We ran r2SCAN shifted to the HSE06 gap on monoclinic YScO4 in Cm, #8 and found that its static index of refraction (electronic only) is 1.96, its ion-clamped dielectric constant is 3.83, its refractive index at a wavelength of 589 nm is 1.99, its birefringence in the long-wavelength limit is 0.157, its refractive-index anisotropy at 589 nm is 0.167 and its Abbe coefficient is 44.
We ran r2SCAN+U shifted to the HSE06 gap on ludwigite-type Ni2AlO5B and found that its static index of refraction (electronic only) is 1.85, its ion-clamped dielectric constant is 3.42, its refractive index at a wavelength of 589 nm is 1.87, its birefringence in the long-wavelength limit is 0.089, its refractive-index anisotropy at 589 nm is 0.098 and its Abbe coefficient is 49.
We ran r2SCAN shifted to the HSE06 gap on monoclinic TlEuC2O6 in C2/c, #15 and found that its static index of refraction (electronic only) is 1.90, its ion-clamped dielectric constant is 3.60, its refractive index at a wavelength of 589 nm is 2.22, its birefringence in the long-wavelength limit is 0.212, its refractive-index anisotropy at 589 nm is 0.576 and its threshold energy for direct absorption of 1 per micrometer is 2.23 eV.
When rhombohedral SnPbAg2Br6 in R-3, #148 is calculated with r2SCAN shifted to the HSE06 gap + spin-orbit coupling, the static index of refraction (electronic only) is 2.33, the ion-clamped dielectric constant is 5.44, the refractive index at a wavelength of 589 nm is 2.60, the birefringence in the long-wavelength limit is 0.044, the refractive-index anisotropy at 589 nm is 0.052 and the threshold energy for direct absorption of 1 per micrometer is 2.27 eV.
We ran r2SCAN shifted to the HSE06 gap on rhombohedral Ga3Li2SbO8 in R-3m, #166 and found that its static index of refraction (electronic only) is 1.81, its ion-clamped dielectric constant is 3.29, its refractive index at a wavelength of 589 nm is 1.84, its birefringence in the long-wavelength limit is 0.028, its refractive-index anisotropy at 589 nm is 0.030 and its Abbe coefficient is 49.
We ran r2SCAN shifted to the HSE06 gap on HgCr(SeO4)2 in C2/m and found that its static index of refraction (electronic only) is 2.10, its ion-clamped dielectric constant is 4.41, its refractive index at a wavelength of 589 nm is 1.97, its birefringence in the long-wavelength limit is 0.158, its refractive-index anisotropy at 589 nm is 0.688 and its threshold energy for direct absorption of 1 per micrometer is 1.50 eV.
When trigonal AlPtLaO6 in P312, #149 is calculated with r2SCAN shifted to the HSE06 gap, the static index of refraction (electronic only) is 4.26, the ion-clamped dielectric constant is 18.1, the refractive index at a wavelength of 589 nm is 1.97, the birefringence in the long-wavelength limit is 1.616, the refractive-index anisotropy at 589 nm is 0.043 and the threshold energy for direct absorption of 1 per micrometer is 0.44 eV.
We ran r2SCAN shifted to the HSE06 gap on Ga8O5(BO4)(BO3)3 in Cm and found that its static index of refraction (electronic only) is 1.68, its ion-clamped dielectric constant is 2.84, its refractive index at a wavelength of 589 nm is 1.70, its birefringence in the long-wavelength limit is 0.042, its refractive-index anisotropy at 589 nm is 0.043 and its Abbe coefficient is 62.